Crystal & Symmetry & Case & Theory & Remark & Result & lab value \\
\hline
tetragonal Np₂Se₅ & P4₂/nmc & - & r²SCAN & - & average Bader charge of Np 1.85 e; average Bader charge of Se -0.74 e & - \\
kyanite (Al₂SiO₅) & P-1 & (001)-plane biaxial strain: +2%, cell clamped out of plane & HSE06 & doubtful: a label or description may not fit the structure that was computed & calculated direct gap Eg,dir 7.392 eV & unstrained Al2SiO5 (kyanite, P-1): band gap 9.4 eV (300 K, normal-incidence specular reflectance) \\
tetragonal HfO₂ & P4₂/nmc & iridium-for-hafnium substitution, 1-in-8 replacement & B3LYP & - & calculated width of the largest electronic gap close to EF 2.495 eV; calculated gap between the highest occupied and lowest unoccupied levels 2.495 eV; total magnetization of the cell 1 μ_B; maximum site-projected spin moment 0.586 μ_B & HfO2 (phase not stated): band gap 6.0 eV (gate dielectric) \\
monoclinic SrMn(SeO₃)₂ & P2₁/c & - & r2SCAN+U & - & dNN(Se–O) 1.70 Å; dNN(Mn–O) 2.10 Å; dNN(Sr–O) 2.47 Å & - \\
monoclinic RbFeIrO₆ & C2 & - & r2SCAN+U & - & ⟨V_Bader⟩(Rb) 27.1 Å3; ⟨V_Bader⟩(Fe) 7.1 Å3; ⟨V_Bader⟩(Ir) 10.5 Å3; ⟨V_Bader⟩(O) 15.3 Å3 & - \\
alpha-quartz SiO₂ & P3₂21 & copper–zirconium complex (Cuᵢ–Zr(Si)) & r²SCAN & the host may rearrange around Zr_Si–Cu_i(-1); the host may rearrange around Cu_i(-1) & binding energy (energy released on pairing) for Zr(Si)× + Cuᵢ′ → (Zr(Si)-Cuᵢ)′ 0.99 eV & - \\
Cs3AuGe4 & Pmmn & -1.5% uniaxial strain along [010] & HSE06@PBE & - & calculated bandgap energy 1.31 eV & - \\
P-4m2 AlInP2(112) [zincblende (110)] on P42/mnm CoF2(100) & - & - & r2SCAN+rVV10 & - & W_sep 1.13 J m⁻²; minimum interfacial distance 1.78 Å; interface dipole potential step ΔV 0.15 eV & - \\
Hf2ReCu & Fm-3m & - & r²SCAN & - & density ρ 14.68 g/cm3; formation energy with respect to competing phases 10 meV/atom; E_coh 6.34 eV per atom; N(EF) 0.59 per eV per atom & - \\
KCrSe2 & R-3m & - & HSE06 & - & calculated Eg^dir 2.18 eV & - \\
monoclinic RbPbZnBr₅ & C2/c & - & r2SCAN+rVV10 & - & dNN(Zn–Br) 2.40 Å; dNN(Pb–Br) 2.90 Å; dNN(Rb–Br) 3.29 Å & - \\
a-Ta–Ti–Zr–O (21.7 at.% Ta, 5.6 at.% Ti, 2.4 at.% Zr and 70.3 at.% O) & - & - & r2SCAN+rVV10 & a learned potential made the glass & amorphous limit of thermal conductivity (Cahill–Pohl) at 300 K 0.81 W m⁻¹ K⁻¹; high-temperature limit of the Cahill-Pohl minimum thermal conductivity 0.87 W m⁻¹ K⁻¹; longitudinal wave velocity 4.28 km s⁻¹; transverse acoustic velocity 2.29 km s⁻¹ & - \\
Sr2Au5Al3 & Ibam & - & r²SCAN & - & dNN(Au–Al) 2.54 Å; dNN(Sr–Au) 3.16 Å & - \\
Cu₂Si₀.₂₅Ge₀.₇₅Se₃ & Cc & random solid solution & r²SCAN & - & mean atomic volume 21.3 Å³/atom & - \\
tetragonal NbMoMn₄InSn & P4/mmm & - & r²SCAN & - & shear modulus μ 44 GPa; Young modulus 118 GPa & - \\
Ba4TeSeS2 & P2/m & at 300 K & r2SCAN+rVV10 & - & third-order force as a percentage of the second-order force for classical thermal displacements 19; percentage contribution of four-phonon processes to the scattering of heat-carrying phonons 8; coherence contribution to lattice thermal conductivity in percent 4 & - \\
monoclinic FePt₃Al & C2/c & - & r²SCAN & - & calculated bandgap energy 0.00 eV & - \\
monoclinic Na₃Mn₂Te₄ & C2/c & - & r2SCAN+rVV10 & - & magnetization M 0.00 μB/atom & - \\
Ruddlesden-Popper Sr₂IrO₄ & - & - & r²SCAN & - & critical shear strain γc at peak stress 28 %; theoretical shear strength of the (001) planes in the a direction 12.4 GPa & - \\
BaCaMgAs2 & Cmc21 & - & diffusion Monte Carlo on cohesion (with LDA's fixed nodes, against r2SCAN+rVV10) & - & DMC correction to E_coh -0.31 eV per atom & - \\
triclinic Pr₅C₂Cl₉ & P-1 & - & HSE06 & - & clamped-ion dielectric permittivity ε(∞) 4.71; index of refraction (n) 2.17; birefringence Δn 0.241; below-bandgap Fresnel reflectance 0.136; electronic polarizability 51.5 Å³ per formula unit & - \\
orthorhombic KNbO₃(010)/cubic Mg₂Ge(111) interface & - & - & r2SCAN+rVV10 with HSE06 band edges & - & valence-band offset (KNbO₃ minus Mg₂Ge) -3.62 eV; conduction-band offset (KNbO₃ minus Mg₂Ge) -0.747 eV & - \\
tetragonal Y₂Ir₄SnGe₃ & P-4m2 & - & r²SCAN & - & L* (CIELAB colour) 76; a* 0.00; b* coordinate in CIELAB colour space 8; C* value in CIELAB color space 8 & - \\
baddeleyite (ZrO₂) & - & yttrium–scandium complex (Y(Zr)–Sc(Zr)) & r²SCAN & the host may rearrange around Sc_Zr–Y_Zr(0) & (0/-2) level relative to the valence band maximum 0.52 eV & - \\
ZrTiPbS2 & Cmcm & - & HSE06 & - & calculated bandgap energy 0.00 eV & - \\
monoclinic CaLaMgNbO₆ & Cm & - & r²SCAN & - & calculated dE_g^dir/d ln V -1.82 eV; inverse volume compressibility 149 GPa & - \\
triclinic Ba₂Co₂Ge₂C & P-1 & - & r²SCAN & - & electric field gradient Vzz at C -3.72 ×10²¹ V/m²; electric field gradient asymmetry η at the carbon nucleus 0.15 & - \\
tetragonal Y₂Mn₃FeGe₄ & P-4m2 & - & r2SCAN+SOC & - & μ₀M_spin 0.38 T & - \\
cubic MgCu₄Zn & F-43m & - & r²SCAN & - & absorption cross section per unit volume of a small sphere in water from 400 to 700 nm 21 μm²/μm³; absorption cross section per unit volume of a small sphere in water from 700 to 1350 nm 1.6 μm²/μm³ & - \\
tetragonal Ni₄Zn & I4/m & - & r²SCAN & - & relative change in magnetic moment per unit volumetric strain, (dM/M)/(dV/V) 1.39; inverse volume compressibility 195 GPa & - \\
monoclinic Sr₃LaCr₂Mo₂O₁₂ & Pm & - & r2SCAN+U & - & electron effective mass 0.86 m0 & - \\
HfZrMo & I4mm & (100) surface, 6.7 Å film & r²SCAN & doubtful: the cells may differ in a second way, such as a distortion that only some of them made, so their differences needn't come from the stated change & surface energy γ 2.08 J m⁻² & - \\